compound; space group; method; remark; result
chalcopyrite CuGaS2; I-42d; PET-OMat-S+D3(BJ) (machine-learned potential); -; "volume of the conventional unit cell 294.4 Å³; number of formula units Z 4"
CaCoOS; Cmcm; DFT (PBE); -; volume of the conventional unit cell (16 atoms) 248.0 Å³
Zn16Sn8Si8BiP31; P1; r²SCANh; -; "volume of the conventional unit cell 1340 Å³; number of atoms in the cell 64"
Sc(AsF6)F2; P212121; r²SCAN+rVV10; -; volume of the conventional unit cell (40 atoms) 556.8 Å³
Cr2S3Se; P3m1; rev-vdW-DF2; -; "volume of the conventional unit cell (6 atoms) 101.0 Å³; volume per atom 16.84 Å³"
MnFe3Co3; Fmm2; MACE-MPA-0 (machine-learned potential); -; "volume of the conventional unit cell 322.7 Å³; number of atoms in the cell 28"
cubic perovskite RbMgF3; Pm-3m; r²SCAN+D4; -; "volume of the conventional unit cell 66.53 Å³; number of formula units Z 1; volume per atom 13.31 Å³"
Ni4AgCu; Amm2; HISS; doubtful; "volume of the conventional unit cell 159.1 Å³; number of formula units Z 2"
Al3B3N4P2; Cm; PET-OMAD-S (machine-learned potential); -; volume of the conventional unit cell (24 atoms) 298.2 Å³
Sb3Ga2N4As; R3m; HSE12s; -; "volume of the conventional unit cell (hexagonal axes) 584.7 Å³; number of formula units Z 3; volume per atom 19.49 Å³"
ordered Hg1.5Zn1.5Ga; Amm2; MACE-MPA-0 (machine-learned potential); -; "volume of the conventional unit cell 332.2 Å³; number of atoms in the cell 16"
CdI2-type magnesium chloride; -; rev-vdW-DF2; -; "volume of the conventional unit cell (3 atoms) 66.37 Å³; volume per atom 22.12 Å³"
Mg2Zn3S5; C2; DFT (r2SCAN); -; "volume of the conventional unit cell 415.7 Å³; number of formula units Z 2"
xenon (Xe); Fm-3m; SCAN+rVV10; -; volume of the conventional unit cell (4 atoms) 233.5 Å³
PbBe4SSe4; I-4m2; DFT (r2SCAN); -; volume of the conventional unit cell (Z = 2) 395.4 Å³
LuCoAl2; Cmcm; PET-OMat-S (machine-learned potential); -; "volume of the conventional unit cell 270.6 Å³; number of formula units Z 4"